Rb2CuVI6 in #5 | r2SCAN+U+rVV10 | mean atomic volume 36.3 Å³ per atom
CoCd4In7Sn4As16 in #82 | r2SCAN+rVV10 | density 5.66 g cm⁻³ | ΔE vs. competing phases 47 meV/atom | cohesive energy (E_coh) 3.08 eV/atom | N(E_F) 0.14 per eV per atom
Hf3ZrO8 in #1 | hybrid DFT (HSE06) | computed band gap 5.50 eV
CuAuAl2O4 in #187 | hybrid DFT (HSE06) | computed band gap 2.22 eV
CaLa2IrO6 in #12 | DFT (r2SCAN) (remark: the magnetic order is undecided) | net spin moment 0.10 Bohr magnetons per atom
amorphous As41Ge22S37 | r2SCAN+rVV10 (remark: a learned potential made the glass) | harmonic vibrational heat capacity per unit mass at 100 K 0.245 kJ/(kg K) | harmonic vibrational heat capacity per unit mass at 150 K 0.315 kJ/(kg K) | harmonic vibrational heat capacity per unit mass at 200 K 0.353 kJ/(kg K) | harmonic vibrational heat capacity per unit mass at 250 K 0.376 kJ/(kg K) | harmonic vibrational heat capacity per unit mass at 300 K 0.390 kJ/(kg K) | harmonic vibrational heat capacity per unit mass at 400 K 0.405 kJ/(kg K)
La2Rh2Ga in #64 | DFT (r2SCAN) | optical absorption per unit volume of a small spherical particle in water between 400 and 700 nm 13 μm²/μm³ | optical absorption per unit volume of a small spherical particle in water between 700 and 1350 nm 5.4 μm²/μm³
Lu3ScO6 in #148 | DFT (r2SCAN) | Lu phonon band center 144 cm-1 | Sc phonon band center 299 cm-1 | O phonon band center 427 cm-1
Mn5SnO8 in #5 | r2SCAN+U | conduction-band effective mass 16° off the bc-plane normal 0.39 m_0 | electron effective mass m_e* at 16° from c 0.41 m_0 | m_e*[010] 0.42 m_0
Si2Bi2Se in #11 | r2SCAN+rVV10 | mean atomic volume 27.5 Å³ per atom
Ba2Mg2Sb3 in #12 | r2SCAN+SOC (remark: The undoped crystal's own electrons and holes change the coefficient by 10 μV/K or more up to 10¹⁸ per cm³ at 600 K and up to 10¹⁹ at 900 K, and the second set's often at heavier doping and lower temperature too. Those values hang on the gap, and on giving electrons and holes the same relaxation time. r2SCAN usually makes a gap too narrow. HSE06 gives these bands a gap of 0.68 eV) | intrinsic S at T = 300 K (DOS scattering model) -50 μV/K | intrinsic S at T = 600 K (DOS scattering model) 59 μV/K | intrinsic S at T = 900 K (DOS scattering model) 87 μV/K
Mg5Te4S in #119 | a fit to the RPA's screening (on r2SCAN's bands) | range-separation parameter of the model dielectric function 1.11 Å⁻¹
Na2TiTeO6 in R3, -2.4% biaxial strain in the (0001) plane | HSE06+BSE | electron–hole binding energy of the lowest direct excitonic state 1.027 eV | energy of the lowest optically active exciton 3.760 eV | 589 nm refractive index with excitonic contributions included 2.021
Ti5Al2C3 MAX phase | DFT (r2SCAN) | bulk elastic modulus 159 GPa
Ta3Zn in #225 | DFT (r2SCAN) | density 14.78 g cm⁻³ | cohesive energy (E_coh) 6.19 eV/atom | N(E_F) 0.896 per eV per atom
Cr4IrRhSi2 in #115 | DFT-PBEsol (remark: doubtful) | mean atomic volume 12.1 Å³ per atom
Al7Sb in P-6m2 | OFR2 | electronic DOS in a window of about ±0.2 eV centered on the Fermi energy 0.488 states/eV per atom
Al11O15N in P1, O vacancy, site 1a at 0.5 1.0 0.25 | r2SCAN with HSE06 band edges (remark: further charges may be stable) | emission bandwidth at 300 K for hole capture by a center of charge 0 0.83 eV
Cs3Ag2NiCl9 in P-3m1 | r2SCAN+U+rVV10 | mean atomic volume 25.6 Å³ per atom
SrCuAgSnSSe3 in #1 | DFT-PBEsol | bulk elastic modulus 39 GPa
Zr7In in #225 | DFT-PBEsol | computed band gap 0.00 eV
Ti3Nb2Mo in #11, (0 1 3) facet | DFT (r2SCAN) | surface energy σ 2.22 J/m^2
BaAgIn3 in #107 | DFT (r2SCAN) | principal component of the electric field gradient at the barium site 4.44 ×10²¹ V/m² | EFG asymmetry parameter η at the Ba site 0.00 | unsigned quadrupole coupling constant (QCC) of Ba 25.3 MHz | Ba NQR frequency ν_NQR (highest line) 12.7 MHz | principal component of the electric field gradient at the silver site -2.27 ×10²¹ V/m² | EFG asymmetry parameter η at the Ag site 0.00
AgVF7 in #74 | DFT (r2SCAN) | density 3.45 g cm⁻³ | ΔE vs. competing phases 22 meV/atom | cohesive energy (E_coh) 3.90 eV/atom
CaGdNi2P2 in #194 | DFT (r2SCAN) | mean atoms-in-molecules (AIM) basin volume for Ca 13.2 Å3 | mean atoms-in-molecules (AIM) basin volume for Gd 16.4 Å3 | mean atoms-in-molecules (AIM) basin volume for Ni 15.6 Å3 | mean atoms-in-molecules (AIM) basin volume for P 22.1 Å3
Nb2C in Pnma | DFT (r2SCAN) | L* value 77 | CIELAB a* 0.00 | CIELAB b* 2 | metric chroma C*_ab 2
defect chalcopyrite cadmium indium telluride | DFT (r2SCAN) (remark: signs depend on the cell's orientation) | second-order nonlinear coefficient d14 93.7 pm/V | second-order nonlinear coefficient d31 -16.1 pm/V
LaNiRh4Sn2 in #166 | DFT (r2SCAN) | mean atoms-in-molecules (AIM) basin volume for La 21.6 Å3 | mean atoms-in-molecules (AIM) basin volume for Ni 11.0 Å3 | mean atoms-in-molecules (AIM) basin volume for Rh 18.9 Å3 | mean atoms-in-molecules (AIM) basin volume for Sn 17.2 Å3
TbCoSi3 in #107 | DFT (r2SCAN) | principal component of the electric field gradient at the cobalt site -1.62 ×10²¹ V/m² | EFG asymmetry parameter η at the Co site 0.00 | unsigned quadrupole coupling constant (QCC) of Co 16.4 MHz | Co NQR frequency ν_NQR (highest line) 3.52 MHz
Pb6Se5 in #12 | HSE06+SOC | S (undoped, 300 K) -15 μV/K | S (undoped, 600 K) -15 μV/K | S (undoped, 900 K) -10 μV/K
Li2Ba7Cd2P12O40 in #2 | GW (G₀W₀@r2SCAN) | computed E_g (direct) 6.816 eV
6H-zinc sulphide in #186 | hybrid DFT (HSE06) | computed E_g (direct) 3.337 eV | orientationally averaged effective hole mass (harmonic average) 0.435 m_0; vs experiment: band gap = 3.84 eV (6H); ZnS (phase not stated): hole mass = 0.58 m_e